According to PBEsol+DMFT, Mo (uniaxial strain ∥ [001]: -1.2%) has a γ of 1.523 mJ/(mol K²). In the lab, unstrained Mo (Im-3m) shows a Sommerfeld coefficient of 1.83 mJ/(mol K²) (natural isotopic composition).
According to PBEsol+DMFT, MnTa4 in I4/m has a γ of 10.510 mJ/(mol K²).
According to PBEsol+DMFT, MnW2Ti in P4/nmm has a γ of 5.728 mJ/(mol K²).
According to PBEsol+DMFT, IrNiLa2 in Cm has a γ of 10.156 mJ/(mol K²).
At the PBEsol+DMFT level, Mn4VFeSn2N2 in I4/mmm (on the lattice of Mn4VFeGe2N2) shows a γ of 52.84 mJ/(mol K²).
According to PBEsol+DMFT, Co3RuMoW in R3m has a γ of 35.784 mJ/(mol K²).
According to PBEsol+DMFT, Al4CoIr2 in R-3m has a γ of 11.844 mJ/(mol K²).
At the PBEsol+DMFT level, Co2Si in Fm-3m (-1% isotropic strain within the (001) plane) shows a γ of 16.155 mJ/(mol K²).